Simulation summary

r2SCAN gives rhombohedral Ca-La-Ag compound Ca3La2Ag5 in R-3m, rhombohedral a density of 5.96 g/cc, an E_hull (compound itself excluded from the hull) of 8 meV per atom, an E_coh of 3.14 eV atom⁻¹ and a density of states at the Fermi energy of 0.68 per eV per atom.